Computed values

Crystal, Symmetry, Case, Method, Result, measured
Lu2CAt2, P-3m1, -, r2SCAN+rVV10, constant-volume heat capacity at 50 K 59.5 J/(mol K); constant-volume heat capacity at 100 K 89.5 J/(mol K); constant-volume heat capacity at 200 K 110.0 J/(mol K); constant-volume heat capacity at 298 K 117.0 J/(mol K); constant-volume heat capacity at 600 K 122.5 J/(mol K); constant-volume heat capacity at 1000 K 124.0 J/(mol K), -
La3Ni13B2, P6/mmm, -, r²SCAN, energy above the hull (EAH) 5 meV/atom; cohesive energy 5.03 eV atom⁻¹; total density of states (TDOS) at EF 0.47 per eV per atom; band-structure Sommerfeld coefficient γ_band 20.0 mJ/(mol K²); crystallographic density Dx 8.36 g/cm³, -
LaAuSb2, I4/mmm, -, r2SCAN+rVV10, energy above the hull (EAH) 39 meV/atom; cohesive energy 4.27 eV atom⁻¹; total density of states (TDOS) at EF 0.23 per eV per atom; band-structure Sommerfeld coefficient γ_band 2.20 mJ/(mol K²); crystallographic density Dx 9.23 g/cm³; DFT+SOC formation energy -0.867 eV atom⁻¹, -
Zr5Mn4Pd, P4/mmm, -, r²SCAN, energy above the hull (EAH) 106 meV/atom; cohesive energy 4.69 eV atom⁻¹; total density of states (TDOS) at EF 0.70 per eV per atom; band-structure Sommerfeld coefficient γ_band 16.4 mJ/(mol K²); crystallographic density Dx 6.88 g/cm³, -
Nb2AlC, P63/mmc, on the lattice of Zr2AlC, PBEsol+DMFT, γ 4.880 mJ/(mol K²), "unstrained Nb2AlC (MAX phase, P63/mmc): Sommerfeld coefficient = 6 mJ/(mol K²) (low-temperature heat capacity)"
SrPdSn3, I4mm, -, r²SCAN, constant-pressure heat capacity at 300 K 126.0 J/(mol K); specific heat (300 K) 0.229 kJ/(kg K); electronic heat capacity 1.0 J/(mol K), -
Cu2Te3, Pmma, element: Cu, "r2SCAN, harmonic", "r2SCAN ratio of the top to the bottom of the first phonon gap (1 if gapless) 1; E_ZPE (r2SCAN) 19.5 meV/atom; lattice vibrational entropy (r2SCAN, T = 298 K) 227.0 J/(mol K); average vibrational frequency of Cu (r2SCAN) 117 1/cm; r²SCAN average force constant of copper 61 N/m; square root of the one-axis MSD of copper atoms at 0 K calculated with the r²SCAN functional 0.0552 angstrom", -
Cd3InAlO6, R3m, -, "r2SCAN, harmonic", "r2SCAN ratio of the top to the bottom of the first phonon gap (1 if gapless) 1.04; E_ZPE (r2SCAN) 59.1 meV/atom; lattice vibrational entropy (r2SCAN, T = 298 K) 255 J/(mol K)", -